DFT results

## Pt3Cu (Cmmm)
DFT (r2SCAN) results
unit cell volume (8 atoms): 115.7 Å³

## Fe3Ni2 (R-3m)
EAM (force field) results
unit cell volume (hexagonal axes, 15 atoms): 174.1 Å³
volume per atom: 11.61 Å³

## ZnCoFe4O8 (R3m)
r2SCAN+U results
unit cell volume (hexagonal axes): 448.6 Å³
number of atoms in the cell: 42

## Pd3Ni2 (C2/c)
DFT (r2SCAN) results
unit cell volume (20 atoms): 269.1 Å³

## B2NAs (P3m1)
PET-OMAD-S (machine-learned potential) results
unit cell volume (4 atoms): 38.70 Å³

## Ca2BiH2 (I4/mmm)
DFT (r2SCAN) results
unit cell volume (Z = 2): 196.0 Å³

## MgIrBe (Pnma)
DFT (PBE) results
unit cell volume (Z = 4): 165.2 Å³
volume per atom: 13.77 Å³

## CdI2-type nickel(IV) oxide
r2SCAN+rVV10 results
unit cell volume: 28.86 Å³
number of atoms in the cell: 3

## Ti2F3Br3 (Amm2)
rev-vdW-DF2 results
unit cell volume (Z = 2): 367.4 Å³

## YAuGe (P6_3mc)
DFT (r2SCAN) results
unit cell volume (6 atoms): 125.5 Å³

## Ca2WN2 (C2/m)
DFT (PBE) results
unit cell volume (Z = 4): 334.5 Å³

## ZnTiRh2 (Fm-3m)
DFT (r2SCAN) results
unit cell volume (Z = 4): 220.9 Å³

## TaMo3CN3 (P3m1)
DFT (PBEsol) results
unit cell volume (Z = 1): 97.08 Å³

## L10 titanium monoaluminide
DFT (PBEsol) results
unit cell volume: 31.53 Å³
number of formula units Z: 1
volume per atom: 15.76 Å³

## HfTaB4 (P6/mmm)
SevenNet-l3i5 (machine-learned potential) results
unit cell volume: 57.47 Å³
number of formula units Z: 1

## Co2GaPb (Fm-3m)
DFT (r2SCAN) results
unit cell volume: 231.0 Å³
number of atoms in the cell: 16